Within a photovoltaic cell's simulation (drift-diffusion, with HSE06's gap and AMSET on r2SCAN's bands), Cu2MgSnS4 [Pmn21] is found to have a η_cell under solar irradiation of 17.6 %, a fill factor under solar illumination of 80 %, a short-circuit current density Jsc normalized to solar irradiance of 243 mA/W and an open-circuit voltage (VOC) in sunlight of 0.90 V.